First-principles data

Task: estimate the LDA result for InGaAl2Sb3As [Cm].
Answer: unit cell volume 453.3 Å³, number of formula units Z 2 and volume per atom 28.33 Å³

Task: estimate the GGA-PBEsol result for W2CrMoO12 [Pmm2].
Answer: unit cell volume (Z = 1) 217.9 Å³

Q: What does BLYP give for Sr2BN2I [R-3m]?
A: The unit cell volume (hexagonal axes, 18 atoms) is 447.2 Å³.

Q: What does PET-OMAD-S (machine-learned potential) give for ScIn3Ga2N6 [Cm]?
A: The unit cell volume (24 atoms) is 332.8 Å³ and the volume per atom is 13.87 Å³.

Task: estimate the GGA-PBEsol result for Pt2SSe2Te [Cm].
Answer: unit cell volume 247.0 Å³ and number of atoms in the cell 12

Q: What does GFN1-xTB (tight binding) give for rutile RuO2?
A: The unit cell volume (6 atoms) is 63.33 Å³.

Q: What does r²SCAN give for KAu2Cd3 [P6/mmm]?
A: The unit cell volume is 148.3 Å³, the number of formula units Z is 1 and the volume per atom is 24.71 Å³.

Q: What does GGA-PBEsol give for Ca3SSe2 [Immm]?
A: The unit cell volume is 291.3 Å³, the number of atoms in the cell is 12 and the volume per atom is 24.28 Å³.

Task: estimate the r2SCAN+D3(BJ) result for NbW3S4Te4 [Pm].
Answer: unit cell volume 266.5 Å³ and number of formula units Z 1

Task: estimate the GGA-PBE result for CdSiN2 [R3m].
Answer: unit cell volume (hexagonal axes, Z = 3) 150.6 Å³

Task: estimate the GGA-PBEsol result for Li2ClF [P4/mmm].
Answer: unit cell volume (Z = 1) 51.62 Å³ and volume per atom 12.90 Å³

Q: What does r²SCAN give for KNaB10C2 [P4/nmm]?
A: The unit cell volume is 273.3 Å³ and the number of atoms in the cell is 28.

Q: What does PET-OMat-S (machine-learned potential) give for TiTaO4 [Pmn2_1]?
A: The unit cell volume is 137.8 Å³ and the number of atoms in the cell is 12.

Q: What does r²SCAN give for monticellite (CaMgSiO4) [Pnma]?
A: The unit cell volume is 339.9 Å³ and the number of formula units Z is 4.

Q: What does GGA-PBEsol give for AgTeCl2F4 [I4/mmm]?
A: The unit cell volume (16 atoms) is 365.1 Å³ and the volume per atom is 22.82 Å³.

Q: What does r2SCAN+rVV10 give for SrIn2Ta2O7 [I4/mmm]?
A: The unit cell volume is 359.3 Å³ and the number of formula units Z is 2.

Q: What does r²SCAN give for MgSiN2 [Cm]?
A: The unit cell volume (16 atoms) is 170.0 Å³.

Q: What does PW91 give for Sc2AlN3 [Immm]?
A: The unit cell volume is 126.7 Å³ and the number of formula units Z is 2.

Task: estimate the r²SCAN result for β-WO3 [Pbcn].
Answer: unit cell volume (Z = 8) 430.6 Å³

Task: estimate the GGA-PBEsol result for bct Sn [I4/mmm] (remark: doubtful).
Answer: unit cell volume 52.82 Å³ and number of atoms in the cell 2

Q: What does revPBE give for AlYO3 [P3m1] (remark: doubtful: it relaxed to a cell whose proportions differ from the given one's by over 8%)?
A: The unit cell volume (Z = 1) is 67.09 Å³.

Q: What does r²SCAN give for YCuAl [Cmcm]?
A: The unit cell volume (24 atoms) is 440.9 Å³.

Q: What does PET-OMat-S (machine-learned potential) give for Be3HgS4 [P-43m]?
A: The unit cell volume is 137.8 Å³ and the number of formula units Z is 1.

Q: What does PET-OMat-S (machine-learned potential) give for IrTe2 [C2/m]?
A: The unit cell volume is 445.3 Å³ and the number of formula units Z is 6.